* Al2PtRu (P4/mmm, #123): MACE-MPA-0 (machine-learned potential) conventional cell volume 55.55 Å³, number of atoms in the cell 4, volume per atom 13.89 Å³
* wulfenite (PbMoO4) (I41/a): PBEsol conventional cell volume 353.3 Å³, number of formula units Z 4